Q: What does PBE give for GaInSb2 in Cm, monoclinic?
A: The unit cell volume is 211.2 Å³ and the number of formula units Z is 2.

Task: estimate the r2SCAN result for Ba3Zn2O5 in Fmm2, orthorhombic.
Answer: unit cell volume 2124 Å³ and number of atoms in the cell 120

Q: What does TPSS give for Ag3Cu in P4/mmm?
A: The unit cell volume (Z = 1) is 62.78 Å³.

Q: What does PBE give for BaCaFe2O6 in P4/mmm, tetragonal?
A: The unit cell volume (10 atoms) is 116.7 Å³ and the volume per atom is 11.67 Å³.

Q: What does MACE-MPA-0 (machine-learned potential) give for SnSiO4 in P-6m2, hexagonal?
A: The unit cell volume (12 atoms) is 274.5 Å³.

Task: estimate the r2SCAN result for Sc2Pt5Ga in Cmmm.
Answer: unit cell volume (16 atoms) 253.4 Å³

Task: estimate the r2SCAN result for Ca2Ga3 in Immm, orthorhombic.
Answer: unit cell volume (Z = 2) 229.4 Å³

Q: What does rigid-ion Morse (force field) give for MgZnO2 in Pmmn, orthorhombic?
A: The unit cell volume is 74.30 Å³, the number of formula units Z is 2 and the volume per atom is 9.287 Å³.